DFT results

compound  space group  theory  result
BiMgCaCl  R-3m  rVV10  cell volume (hexagonal axes) 689.0 Å³; number of formula units Z 6
Cr2Ba3O5F2  I4/mmm  PBE+U  cell volume (24 atoms) 361.7 Å³; volume per atom 15.07 Å³
MoWRu6Ge8  R3  DFT-r2SCAN  cell volume (hexagonal axes, 48 atoms) 700.4 Å³
CdScAsSe  R3m  DFT-r2SCAN  cell volume (hexagonal axes) 342.3 Å³; number of formula units Z 3; volume per atom 28.53 Å³